strontium vanadium cobalt phosphide (SrVCoP2) (I-4m2) by r2SCAN meta-GGA => bulk modulus 81 GPa
ScIr2Ga7 (I4/mmm) by r2SCAN meta-GGA => bulk modulus 111 GPa
CsRbGa2As2O7 (Imm2) by r2SCAN meta-GGA => bulk modulus 51 GPa
ordered YIn0.75Ga0.25 (Pmm2) by r2SCAN meta-GGA => bulk modulus 64 GPa
scandium nickel boride (ScNi3B2) (Imma) by r2SCAN meta-GGA => bulk modulus 220 GPa
Sb4GaNAs4 (I-4) by PET-OMAD-S (machine-learned potential) => bulk modulus 44 GPa
americium bromide (AmBr2) (P21/c) by r2SCAN meta-GGA => bulk modulus 20 GPa
titanium hafnium molybdenum carbide (Ti2HfMoC4) (C2/m), at the lattice parameters of Ti2VMoC4 by r2SCAN meta-GGA => bulk modulus 387 GPa
intermetallic La2SnBi5 (Cmmm) by r2SCAN+rVV10 => bulk modulus 58 GPa
scandium niobium nitride (ScNbN2) (P63/mmc) by r2SCAN meta-GGA => bulk modulus 279 GPa
intermetallic In2Ga (I4/mcm) by r2SCAN meta-GGA => bulk modulus 46 GPa
Mg7PtV16O48 (P-1) by r2SCAN meta-GGA => bulk modulus 53 GPa